Simulation summary

BaVO₃F (Pnma) / a learned potential, harmonic, on a structure that the potential relaxed and DFT didn't / zero-point energy by a learned potential: 63.8 meV per atom / vibrational entropy at 298 K by a learned potential: 132.0 J/(mol K)